Calculated properties

| formula | space group | method | energy relative to the ordered Fmm2 structure [meV atom⁻¹] |
|---|---|---|---|
| Ag2CdSiSe2Te2 | Pm, #6 | HSE06 | -1.235 |